Computed values

formula  symmetry  theory  electron density of states mass [m_e]  effective density of conduction states at 300 K [per cm³]  distance to the next conduction band [eV]  hole mass [m_e]  hole density of states mass [m_e]  effective density of valence states at 300 K [per cm³]
Ca2NbN3  C2/c  r2SCAN  0.98  2.4e+19  1.01  0.63  0.75  1.6e+19